compound	space group	system	method	lowest optical phonon frequency at Γ (imaginary shown as negative) [cm^-1]
Zn3PtSn8	Pm-3m	-	hybrid DFT (HSE06)	55.15
RbCu2VS4	Ama2	+4.5% shear strain between [100] and [010]	hybrid DFT (HSE06)	39.76